Simulation summary

Ga3NP2 in C222 by HSE06 => conventional cell volume (Z = 4) 407.2 Å³, volume per atom 16.96 Å³
CaMgAl2 in Fm-3m by MS0 => conventional cell volume (Z = 4) 353.9 Å³
Cu2InGaTe4 in I-4 by r²SCAN => conventional cell volume (16 atoms) 461.1 Å³
ZrTa2S7 in P21/m by r2SCAN+rVV10 => conventional cell volume 412.0 Å³, number of formula units Z 2
Sr2ZrSnO6 in Fm-3m by MACE-MPA-0+D3(BJ) (machine-learned potential) => conventional cell volume (Z = 4) 560.3 Å³, volume per atom 14.01 Å³
MgSnAs2 in R3m by PBE+D3(BJ) => conventional cell volume (hexagonal axes) 328.3 Å³, number of formula units Z 3
LiY27B53 in P-6m2 by PBEsol => conventional cell volume (Z = 1) 967.1 Å³, volume per atom 11.94 Å³
UMoB4 in Cmmm by PBEsol => conventional cell volume (Z = 4) 244.8 Å³, volume per atom 10.20 Å³
K3Ac3PuSe8 in R-3m by r2SCAN+rVV10 => conventional cell volume (hexagonal axes, 45 atoms) 1584 Å³
AuCu3-type YIn3 in Pm-3m by PBEsol => conventional cell volume (Z = 1) 94.32 Å³
copper(I) gallium oxide in I-42d by r²SCAN => conventional cell volume 187.7 Å³, number of formula units Z 4, volume per atom 11.73 Å³
IrPt4 in I4/m by PBEsol => conventional cell volume (Z = 2) 148.2 Å³, volume per atom 14.82 Å³
PtSSe in P3m1 by LDA (remark: doubtful: it relaxed to a cell whose proportions differ from the given one's by over 8%) => conventional cell volume 213.2 Å³, number of atoms in the cell 12
PtAu2Zn8 in C2/m by r²SCAN => conventional cell volume (22 atoms) 346.9 Å³
Rb2CuMoF6 in Fm-3m by PBE => conventional cell volume (Z = 4) 655.6 Å³
La2ScTe2S2 in I4/mmm by MACE-MPA-0 (machine-learned potential) => conventional cell volume 384.7 Å³, number of formula units Z 2, volume per atom 27.48 Å³
ScInAl2O6 in R3 by PBEsol => conventional cell volume (hexagonal axes, 30 atoms) 299.7 Å³, volume per atom 9.990 Å³
CaY2H6 in Immm by r2SCANh => conventional cell volume 217.8 Å³, number of atoms in the cell 18
PaOF3 in C2/m by r2SCAN+rVV10 => conventional cell volume (Z = 4) 281.8 Å³
SrNiGe3 in I4mm by vdW-DF3-opt2 => conventional cell volume 189.4 Å³, number of atoms in the cell 10, volume per atom 18.94 Å³
Mg2ScTiRh2Pt2 in P-42m by r²SCAN => conventional cell volume 248.2 Å³, number of formula units Z 2
Bi4TeS5 in P21/m by r2SCAN+rVV10 => conventional cell volume (20 atoms) 549.2 Å³
KHSe in I4mm by vdW-DF2 => conventional cell volume 169.4 Å³, number of formula units Z 2, volume per atom 28.24 Å³
LaZrTe3 in C2/m by PET-MAD-S 1.6 (machine-learned potential) => conventional cell volume (Z = 4) 635.2 Å³, volume per atom 31.76 Å³